Hf7N8 (hafnium nitride) in No. 2 by r2SCAN meta-GGA -> C11 467 GPa, C12 136 GPa, C13 142 GPa, C22 490 GPa, C23 131 GPa, C33 477 GPa
V3Mo3RhGa in R-3, 2 + 2 superlattice by AM05 -> average DOS within approximately ±0.4 eV of the Fermi level 1.087 states/eV per atom
HgSnF6 (mercury tin fluoride) in No. 2 by r2SCAN meta-GGA -> density 6.72 g cm⁻³, energy above the lowest-energy combination of other phases 12 meV/atom, cohesion energy 3.41 eV/atom
Ba3GdRe2O9 (barium gadolinium rhenium oxide) in No. 194, for T = 300 K by r2SCAN meta-GGA -> 50% thermal conductivity accumulation frequency 49 cm^-1, 90% thermal conductivity accumulation frequency 239 cm^-1
orthorhombic BaH2(001)/cubic BaSnO3(100) interface by r2SCAN+rVV10 with HSE06 band edges -> Ev(BaH2) - Ev(BaSnO3) 1.60 eV, Ec(BaH2) - Ec(BaSnO3) 2.90 eV
δ-strontium metasilicate, O vacancy, Wyckoff position 2i (0.43, 0.37, 0.4), at the chemical potential limit that most favours the defect by r2SCAN with HSE06 band edges (remark: further charges may be stable) -> E_form (EF at midgap) 1.26 eV
MgAgBr3 (magnesium silver bromide) in No. 148 by PET-MAD-S 1.6 (machine-learned potential) -> C44 2.36 GPa, Hill-averaged Poisson ratio 0.320
CdGeAs2 (cadmium germanium arsenide) in No. 122, with the lattice vectors of ZnGeAs2 by PBEsol+D3(BJ) -> calculated smallest direct gap 0.533 eV [experimental value: unstrained CdGeAs2 (chalcopyrite, I-42d): band gap = 0.54 eV]
Hf3Ru4Ge (hafnium ruthenium germanide) in No. 47 by r2SCAN meta-GGA (remark: metallic, and in good metals electrons carry most of the heat) -> Pugh ratio (K/G) 1.99, compressional wave velocity 5.25 km s⁻¹, shear wave velocity 2.88 km s⁻¹, average acoustic velocity 3.21 km s⁻¹, Debye temp. 379 K, lower limit of lattice thermal conductivity 0.96 W/m·K
SrMgAg2Zn2 in P-3m1 by HSE06 hybrid DFT (remark: without LO-TO splitting) -> highest Γ-point phonon frequency 201 cm^-1
La6Ir3Se (lanthanum iridium selenide) in No. 11 by r2SCAN meta-GGA -> Fermi-level DOS including spin-orbit effects 0.59 per eV per atom
Rb5SiO4(OH) in No. 12 by r2SCAN meta-GGA -> EFG tensor eigenvalue Vzz for H 4.73 ×10²¹ V/m², ηQ(H) 0.00, H quadrupolar coupling magnitude 0.327 MHz, highest-frequency H NQR line 0.246 MHz, EFG tensor eigenvalue Vzz for Si -0.42 ×10²¹ V/m², ηQ(Si) 0.71
PtAgTlH6 (platinum silver thallium hydride) in No. 149 by r2SCAN meta-GGA -> energy offset between the first and second valence bands 0.28 eV
hexagonal GST in No. 164 by r2SCAN+rVV10 -> thermal expansion coefficient along the a axis at 300 K 10.5 ×10⁻⁶ K⁻¹, coefficient of linear thermal expansion (CLTE) parallel to b at 300 K 10.5 ×10⁻⁶ K⁻¹, αc(300 K) 31.0 ×10⁻⁶ K⁻¹ [experimental value: Ge2Sb2Te5 (phase not stated): linear thermal expansion coefficient = 23.5 10⁻⁶/K (300 to 900 K)]
LaYCu2O4 (lanthanum yttrium copper oxide) in No. 164 by r2SCAN meta-GGA -> average volume per atom 17 Å³ per atom
antifluorite Ir2P(111)/antifluorite Be2C(111) interface by r2SCAN+rVV10 (remark: this method failed a lab check: work of separation) -> work per unit area to separate the interface into two free surfaces 1.81 J m-2